First-principles data

compound & symmetry & theory & result \\
\hline
scandium orthotantalate & P2$_1$ & GGA-PBEsol & unit cell volume (Z = 2) 129.7 Å³ \\
In1 Sr1 & Cmcm & r²SCAN & unit cell volume 283.3 Å³; number of formula units Z 4 \\
La2 Sc1 Y1 & P4/mmm & r²SCAN & unit cell volume (4 atoms) 133.8 Å³ \\
As1 Ba1 P1 Sb1 & Cm & GGA-PBEsol & unit cell volume 454.2 Å³; number of formula units Z 4; volume per atom 28.39 Å³ \\
Ca1 Ge1 Li2 & Pnnm & HSE & unit cell volume (16 atoms) 343.2 Å³ \\
PdFe2 & P63/mmc & SevenNet-l3i5 (machine-learned potential) & unit cell volume 81.64 Å³; number of formula units Z 2 \\
Al3 Co2 Ru1 & P-3m1 & AM05 & unit cell volume 71.36 Å³; number of atoms in the cell 6 \\
Al1 Bi1 O4 & P3$_2$21 & MACE-MPA-0 (machine-learned potential) & unit cell volume 291.1 Å³; number of formula units Z 3; volume per atom 16.17 Å³ \\
thortveitite (scandium pyrosilicate) & - & GGA-PBEsol & unit cell volume (Z = 2) 253.0 Å³ \\
CoNi2Cu2 & P-3m1 & GGA-PBEsol & unit cell volume (Z = 1) 53.98 Å³ \\
Ir1 Mg1 Nb1 Zn1 & F-43m & r²SCAN & unit cell volume (Z = 4) 245.0 Å³ \\
Au1 Mg4 Pd1 Pt2 & R-3m & GGA-PBEsol & unit cell volume (hexagonal axes, 24 atoms) 380.4 Å³ \\
La1 O1 P1 Zn1 & R-3m & GGA-PBE & unit cell volume (hexagonal axes, Z = 6) 448.3 Å³ \\
C1 In1 Ti1 V1 & P6$_3$mc & GGA-PBEsol & unit cell volume 110.3 Å³; number of formula units Z 2 \\
Ca1 Mg1 Sc2 Zn4 & R-3m & r2SCAN+rVV10 & unit cell volume (hexagonal axes) 458.2 Å³; number of formula units Z 3 \\
Li2 Ni1 O4 Ti1 & Imma & r2SCAN+U & unit cell volume 284.2 Å³; number of formula units Z 4 \\